First-principles data

| Compound | Symmetry | Method | Result |
|---|---|---|---|
| Pb$_3$HgTe$_4$ | R3m | vdW-DF3-opt2 | calculated lowest direct bandgap 0.494 eV |
| C28H24Cl2CuN16O8 | P-1 | r2SCAN+rVV10 | minimum C–H interatomic distance 1.08 Å; N–N nearest-neighbor distance 1.13 Å; minimum C–N interatomic distance 1.33 Å; minimum O–Cl interatomic distance 1.45 Å; minimum Cu–N interatomic distance 1.97 Å |